Simulation summary

anti-CdCl2-type Cs<sub>2</sub>O
functional: r2SCAN+rVV10
energy of formation: -1.20 eV/atom
experiment: formation enthalpy -346 kJ/mol (hexagonal, 298 K)

BaCa<sub>3</sub>O<sub>4</sub> (space group Cmmm, No. 65)
functional: DFT (PBEsol)
energy of formation: -2.83 eV/atom